Simulation summary

With r²SCAN shifted to the HSE06 gap, we obtain for BaLa2(Te3O8)(TeO3)2 (C2/c, monoclinic) a photon energy hν at the 1 per micron onset of direct absorption of 4.77 eV, a calculated E_onset − E_g of 0.27 eV, a photon energy hν at the 10 per micron onset of direct absorption of 4.89 eV, an optical absorption coefficient for vertical transitions at a wavelength of 589 nm of 0.00 per μm and an ideal PCE at 0.5 μm absorber thickness (direct transitions only) of 0.0 %.

With r²SCAN+rVV10, we obtain for InSb3Se6 (P21/m, monoclinic) a convex hull distance ΔE_hull of 12 meV per atom, a cohesive energy per atom of 3.10 eV atom⁻¹, a mass density of 5.75 g/cm^3 and a formation enthalpy with spin-orbit coupling of -0.373 eV atom⁻¹.

Calculations on Cr6RuIr5 (Immm, orthorhombic) with r2SCAN yield a chromium 3d occupation number per atom of 5.0, a band center ε_3d − E_F of occupied Cr states of -2.03 eV, a ruthenium 4d occupation number per atom of 7.3, a band center ε_4d − E_F of occupied Ru states of -2.61 eV, an iridium 5d occupation number per atom of 7.9 and a band center ε_5d − E_F of occupied Ir states of -3.28 eV.

Calculations on PrCoAl4 (Pmma, orthorhombic) with r²SCAN with spin–orbit coupling (remark: The undoped crystal's own electrons and holes change the coefficient by 10 μV/K or more up to 10²¹ per cm³ at 300 K, up to 10²¹ at 600 K and up to 10²¹ at 900 K, and the second set's often at heavier doping and lower temperature too. Those values, of which some even have their sign reversed, hang on the overlap, and on giving electrons and holes the same relaxation time. In the DFT code and without spin-orbit coupling, HSE06 gives these bands no gap) yield a thermoelectric power of the undoped crystal at room temperature of -8 uV/K, a thermoelectric power of the undoped crystal at 600 K of -10 uV/K and a thermoelectric power of the undoped crystal at 900 K of -6 uV/K.

With r2SCAN, we obtain for SmMoO4Cl (C2/m) a K_0 of 75 GPa.

With r²SCAN+rVV10, we obtain for Ca3Ag6Sn5 (Immm, orthorhombic) a volume per atom of 22.8 Å^3/atom.

With r2SCAN, we obtain for HoPdGa2 (Cmcm, orthorhombic) a K_0 of 110 GPa.

Calculations on TiAuAl (F-43m, cubic) with r2SCAN yield a calculated E_g^dir of 1.02 eV and a calculated band gap including spin-orbit coupling of 0.76 eV.

Calculations on MnCo3Al3 (R-3m) with r2SCAN yield a formation energy per atom of -0.28 eV atom⁻¹.

Calculations on Hf6C4P (Cmcm, orthorhombic) with r2SCAN yield a R(450 nm) of 45 %, a R(550 nm) of 42 %, a R(633 nm) of 44 % and a R(650 nm) of 44 %.

Calculations on VSe (Pnma, orthorhombic) with r2SCAN yield a mass density of 6.765 g/cm^3, an average nearest-neighbor distance ⟨d_NN⟩ of 2.447 Å, an a-axis lattice constant of 6.356 Å, a lattice parameter b of 3.367 Å, a lattice parameter c of 5.960 Å and an average bond length from Se to its 6 closest atoms of 2.587 Å.

With r2SCAN, we obtain for LaGaGe2 (P4/mmm) a gallium 4p occupation number per atom of 1.7, a band center ε_4p − E_F of occupied Ga states of -3.33 eV, a germanium 4s occupation number per atom of 1.5, a band center ε_4s − E_F of occupied Ge states of -7.92 eV, a germanium 4p occupation number per atom of 2.5 and a band center ε_4p − E_F of occupied Ge states of -2.61 eV.

Calculations on Rb2Cd(SeO3)2 (R-3m) with r2SCAN (remark: without LO-TO splitting) yield a maximum zone-center phonon frequency (no LO-TO splitting) of 812 cm^-1.

With r2SCAN, we obtain for Ti2TaPd9 (P4/mmm, tetragonal) a volume per atom of 15.0 Å^3/atom.

Calculations on FrPaAs2 (R-3m, rhombohedral) with r²SCAN+rVV10 yield a convex hull distance ΔE_hull of 0.0 meV per atom, a mass density of 7.48 g/cm^3 and a formation enthalpy with spin-orbit coupling of -0.968 eV atom⁻¹.

With r²SCAN+rVV10, we obtain for a P-62m Pd2Si(10-10)/P4mm BaTiO3(110) stack (remark: this method failed a lab check: work of separation) an interfacial work of separation of 1.13 J m-2.

Calculations on Li2Sr3Tl (P-3m1, trigonal) with r2SCAN yield a thallium 6s occupation number per atom of 1.7, a band center ε_6s − E_F of occupied Tl states of -6.36 eV, a thallium 6p occupation number per atom of 3.6 and a band center ε_6p − E_F of occupied Tl states of -0.93 eV.

With r2SCAN, we obtain for La2Sn2O7 pyrochlore (T/K = 300) a lattice heat conductivity of 7.4 W/(m·K), a lattice thermal conductivity without isotope scattering of 7.4 W/(m·K), a κ_ph with boundary scattering for 100 nm grains of 3.8 W/(m·K), a lattice thermal diffusivity of 3.1 mm²/s, a C_V of 2.36 MJ/(m³ K) and a heat-capacity-weighted anharmonic linewidth (% of frequency) of 2.1.

Calculations on Co in an interstitial position in melt-quenched amorphous Zr33.33O66.67 (avg. over sites) with HSE06 (remark: this method failed its lab check; a learned potential made the glass) yield a trap level E_t − E_v (+/0) of 4.26 eV and a trap depth E_c − E_t (+/0) of 0.95 eV.

With r²SCAN+rVV10, we obtain for BaAs2Se4 (Cc, monoclinic) a volume per atom of 28.6 Å^3/atom.

Calculations on LaAl3(BO3)4 (R32, rhombohedral) (T/K = 600) with r2SCAN yield a phonon frequency below which 50% of the heat is carried of 111 cm^-1 and a phonon frequency below which 90% of the heat is carried of 319 cm^-1.

Calculations on LiPbBrF2 (Cmcm, orthorhombic) with r²SCAN shifted to the HSE06 gap yield a long-wavelength refractive index of 1.91, a high-frequency dielectric constant of 3.63, a refractive index n (λ = 589 nm) of 1.96, a static electronic birefringence of 0.086, a double refraction for 589 nm light of 0.102 and a ν_d of 24.

With r2SCAN, we obtain for Ca2RhHfO6 (P21/c, monoclinic) (T/K = 300) a force from third-order IFCs as % of that from second-order IFCs at classical thermal displacements of 16, a percentage contribution of four-phonon processes to the scattering of heat-carrying phonons of 6 and a coherence contribution to lattice thermal conductivity in percent of 7.

With r2SCAN, we obtain for RbAg(NO3)F (Pnn2, orthorhombic) a volume per atom of 16.3 Å^3/atom.

Calculations on Y2Co5P2 (P4/mmm) (+3% biaxial strain in the (001) plane) with PBEsol yield a total magnetic moment per atom of 0.06 μB/atom.

With r²SCAN+rVV10, we obtain for Ru(0001) on Ta2C(0001) (anti-CdI2 structure) an interfacial work of separation of 6.19 J m-2, an interfacial work of adhesion (bounded above by 2γ of the metal) of 6.19 J m-2, a Young contact angle θ_Y of 24.7 deg and an interface spacing of 2.26 Å.

With LDA, we obtain for AsSeF (P21, monoclinic) a volume per atom of 17.7 Å^3/atom.

With PBEsol, we obtain for Cs2KIn2I5 (C2/m, monoclinic) a formation energy per atom of -1.21 eV atom⁻¹.

Calculations on a random solid solution of Ga0.733Ru0.267As (F-43m, cubic) with r2SCAN yield a formation energy per atom of -0.22 eV atom⁻¹.

With r2SCAN, we obtain for BaNiZn3 (Cmcm, orthorhombic) a principal component of the electric field gradient at the barium site of -12.5 ×10²¹ V/m², a Ba-site field-gradient asymmetry parameter of 0.32, a magnitude of the Ba quadrupole coupling constant of 71.6 MHz, a highest nuclear quadrupole resonance frequency of barium of 36.4 MHz, a principal component of the electric field gradient at the nickel site of -4.06 ×10²¹ V/m² and a Ni-site field-gradient asymmetry parameter of 0.07.

With r2SCAN, we obtain for LaYMo2C3 (Cm, monoclinic) an unscreened plasma frequency of 2.38 eV, a root-mean-square Fermi velocity of 2.68 ×10⁵ m/s, a ρ_0λ product of 25.4 ×10⁻¹⁶ Ω m², a minimum plasma energy ħω_p of 2.11 eV, a plasma frequency along the direction where it is highest of 2.54 eV and a product of resistivity and electron mean free path along the most favourable axis of 22.5 ×10⁻¹⁶ Ω m².

Calculations on Ta6Nb (R-3) with r2SCAN yield a C15 of -2.8 GPa.